Computed values

According to r2SCAN+rVV10, Bi2Ta3Se6 (P63/mcm) has a mean Bader basin volume (Bi) of 38.8 Å³, a mean Bader basin volume (Ta) of 14.1 Å³ and a mean Bader basin volume (Se) of 26.0 Å³.
According to r2SCAN+rVV10, RbAgZnTe2 (Cmme) has a field gradient Vzz (Zn) of -1.26 ×10²¹ V/m², a field gradient's asymmetry (Zn) of 0.04, a quadrupole coupling size (Zn) of 3.71 MHz, a highest NQR line (Zn) of 1.11 MHz, a field gradient Vzz (Te) of 12.8 ×10²¹ V/m² and a field gradient's asymmetry (Te) of 0.39.
According to HSE06, YPd2In3 (P6/mmm) has a calculated band gap of 0.0 eV.
At the r2SCAN with spin–orbit coupling level, electron carriers in BGeLiO4 (I-4) shows a Seebeck coefficient at 900 K (doping 1e+18 per cm³) of -569 μV/K, a Seebeck coefficient at 900 K (doping 1e+19 per cm³) of -372 μV/K and a Seebeck coefficient at 900 K (doping 1e+20 per cm³) of -186 μV/K.
At the HSE06 level, the (021) face of BiLaO4 (C2/c) (top layer a half layer of O, then O, a half layer of O and O, from the bulk band edges) shows a surface ionization energy of 7.2 eV.
At the r²SCAN level, Ga5La2Zn3 (Ibam) shows an interband ε2 (0.5 eV) of 73, an interband ε2 (0.75 eV) of 45, an interband ε2 (1 eV) of 36, an interband ε2 (1.25 eV) of 28, an interband ε2 (1.5 eV) of 26 and an interband ε2 (2 eV) of 27.
At the r²SCAN level, Sn3As4 (P-43m) (at 3 GPa) shows a hole mass (harmonic mean over directions) of 0.352 m_e.
At the DD-RSH-CAM with spin-orbit coupling level, Be3Te4Zn (P3m1) shows a calculated excess of the least direct gap over the band gap by DD-RSH-CAM of 0.42 eV.
At the r2SCAN+rVV10 level, Zn(HSeO3)2·2H2O (P21/c) shows a bulk modulus of 26 GPa.
At the r2SCAN+rVV10 level, Na2S·5H2O (Cmcm) shows an electron mass within layers of 0.41 m_e, an electron density of states mass of 0.43 m_e, an effective density of conduction states at 300 K of 7e+18 per cm³, a distance to the next conduction band of 1.60 eV, a hole mass of 5.5 m_e and a hole mass within layers of 3.9 m_e.
According to r²SCAN, AcAlN2 (P21/c) has a volume of 16 Å³/atom.
According to r²SCAN, Ga6Hf4Pd7 (Im-3m) has an interband ε2 (0.5 eV) of 67, an interband ε2 (0.75 eV) of 48, an interband ε2 (1 eV) of 59, an interband ε2 (1.25 eV) of 38, an interband ε2 (1.5 eV) of 24 and an interband ε2 (2 eV) of 13.
According to r2SCAN+rVV10, MoSi2(001) (I4/mmm) deposited on Te2SO7(010) (Pmn21) has a shortest distance across of 1.79 Å and an interface dipole of -0.11 eV.
According to r2SCAN+rVV10, Bi5CaY4 (Immm) has a mean Bader basin volume (Ca) of 14.9 Å³, a mean Bader basin volume (Y) of 17.6 Å³ and a mean Bader basin volume (Bi) of 46.1 Å³.
At the r2SCAN+U and HSE06 level, MgSc2MoO6 (P1) (remark: signs depend on the cell's orientation) shows a piezoelectric stress coefficient (e21) of 0.02 C/m², a piezoelectric stress coefficient (e22) of 0.26 C/m², a piezoelectric stress coefficient (e23) of 0.15 C/m², a piezoelectric stress coefficient (e24) of 0.01 C/m², a piezoelectric stress coefficient (e25) of 0.01 C/m² and a piezoelectric stress coefficient (e26) of 0.16 C/m².
At the r2SCAN with spin–orbit coupling level, holes in Bi7Ta3O18 (P1) (remark: The holes are so heavy that they may hop rather than move in bands, which the calculation assumes) shows a highest power factor over relaxation time (300 K) of 3.2 ×10¹⁰ W/(m K² s), a highest power factor over relaxation time (600 K) of 3.6 ×10¹⁰ W/(m K² s) and a highest power factor over relaxation time (900 K) of 3.5 ×10¹⁰ W/(m K² s).
At the r2SCAN+rVV10 level, CuLi2Sb (F-43m) shows a shear modulus of 41 GPa and a Young's modulus of 100 GPa.
According to PET-MAD-S 1.6 (machine-learned potential), Hg6S2Se3Te (P1) has a shear modulus (Hill average) of 12.88 GPa, a Young's modulus (Hill average) of 35.44 GPa, a highest zone-centre vibration of the computed cell of 254.6 cm⁻¹, an energy of mixing from Hg3SSe2 and Hg3STe2 in the Cmc21 structure of 3.110 meV/atom, a Poisson's ratio (Hill average) of 0.375 and a longitudinal speed of sound in a polycrystal of 2.898 km/s.
According to r2SCAN+DMFT at 600 K with a fixed double counting, TiVOsAl (F-43m) (double counting: fixed, kelvin: 600) has a magnetic ions' share of the states at the poorer edge of the gap by DMFT, taken as 0 if there is no gap or a wide band sets it of 0.00 %.
At the r²SCAN level, Ag2InF5 (Cmcm) shows a hole mass (along c) of 1.7 m_e and a hole mass (along a) of 14 m_e.
At the PET-OMat-S (machine-learned potential) level, Be2Ge2PBi2As (P1) shows a transverse speed of sound in a polycrystal of 2.432 km/s and an elastic Debye temperature of 280.3 K.
At the r2SCAN with spin–orbit coupling level, free holes in MoO12Y6 (R-3) shows a highest power factor over relaxation time (300 K) of 19 ×10¹⁰ W/(m K² s), a highest power factor over relaxation time (600 K) of 21 ×10¹⁰ W/(m K² s) and a highest power factor over relaxation time (900 K) of 20 ×10¹⁰ W/(m K² s).
At the HSE06+D3 level, AsF3O4Se (P212121) shows a volume of 14 Å³/atom.
According to r²SCAN, In3La2Zn (Pmm2) has a volume of 27 Å³/atom.
At the PBEsol level, HfZr3C4 (Cmmm) shows a volume of 13 Å³/atom.
According to r2SCAN+rVV10 shifted to the HSE06 gap, K2NaSb (P63/mmc) has a refractive index at 589 nm (across c) of 3.38 and a refractive index at 589 nm (along c) of 3.36.
At the r²SCAN level, Ti4Mn3Al (P4/mmm) shows a magnetisation of 0.16 T and a spin polarisation at Fermi level of -49 %.
At the r2SCAN+rVV10 level, the (131) surface of Y3PTe2 (C2/m) (ending in Y over YPTe2) shows a surface energy of 0.7 J/m2.
At the r²SCAN level, ordered Nb3In0.5Al0.5 (Pm-3) shows a field gradient Vzz (Nb) of 12.5 ×10²¹ V/m², a field gradient's asymmetry (Nb) of 0.32, a quadrupole coupling size (Nb) of 96.8 MHz, a highest NQR line (Nb) of 16.0 MHz, a field gradient Vzz (In) of 0.00 ×10²¹ V/m² and a field gradient Vzz (Al) of 0.00 ×10²¹ V/m².
At the r2SCAN with spin–orbit coupling level, C18H22N4O8 (P-1) shows a r2SCAN gap with the coupling of 2.07 eV.
According to r²SCAN, ScMg2Pt2 (Pmmn) has a field gradient Vzz (Sc) of 1.77 ×10²¹ V/m², a field gradient's asymmetry (Sc) of 0.95, a quadrupole coupling size (Sc) of 9.41 MHz and a highest NQR line (Sc) of 1.82 MHz.
According to r2SCAN+U, BaCoSbO5 (C2/c) has an electrons per atom (filled shells, Ba 5p) of 5.9, a band centre from the valence band top (filled shells, Ba 5p) of -10.06 eV, an electrons per atom (filled shells, Co 3d) of 6.8, a band centre from the valence band top (filled shells, Co 3d) of -4.29 eV, an electrons per atom (filled shells, Sb 5s) of 0.7 and a band centre from the valence band top (filled shells, Sb 5s) of -8.24 eV.